{"formula": "DyRu2Si2", "sg": "Fmmm", "xc": "PBEsol", "lattice parameter a [Å]": 5.845, "unit cell dimension b [Å]": 5.846, "length of lattice vector c [Å]": 9.518, "crystallographic density D_x [g/cc]": 8.594, "⟨d_NN⟩ [Å]": 2.516, "average distance from Ru to its 4 nearest neighbors [Å]": 2.357}
{"formula": "Sc6Ru4CuAu", "sg": "I4/mmm", "case": "+3% shear strain between [100] and [001]", "xc": "PBEsol", "D(E) averaged from about 0.4 eV below to about 0.4 eV above E_F [states/eV per atom]": 0.492, "total energy per atom referenced to zero strain [meV atom⁻¹]": 2.614, "shear stress component [GPa]": 1.673}
{"formula": "monoclinic Pr(SO4)Cl", "sg": "P21/c, #14", "xc": "r2SCAN", "bulk modulus under hydrostatic loading [GPa]": 60.2}
{"formula": "trigonal strontium molybdenum fluoride (SrMoF6)", "sg": "P312, #149", "case": "+0.8% biaxial strain in the (11-20) plane", "xc": "HSE06", "lattice parameter a [Å]": 5.485, "length of lattice vector c [Å]": 5.372, "crystallographic density D_x [g/cc]": 3.568, "⟨d_NN⟩ [Å]": 2.014, "shortest center-to-vertex distance in the Sr coordination polyhedron [Å]": 2.436, "maximum first-shell Sr–neighbour separation r_max [Å]": 2.448}
{"formula": "rhombohedral intermetallic Ca3YPt8", "sg": "R3m, #160", "xc": "r2SCAN", "Fermi-level density of states [per eV per atom]": 0.87}
{"formula": "hexagonal technetium bromide (TcBr3)", "sg": "P63/mcm, #193", "xc": "r²SCAN + SOC", "MAE density [MJ/m³]": 1.25}
{"formula": "trigonal lithium silver platinum chloride (LiAgPtCl6)", "sg": "P-31c, #163", "xc": "r2SCAN", "energy spacing of the two uppermost valence bands [eV]": 0.00}
{"formula": "rhombohedral LaH2Br", "sg": "R-3m, #166", "xc": "r²SCAN+rVV10", "electron effective mass m* [m0]": 2.60}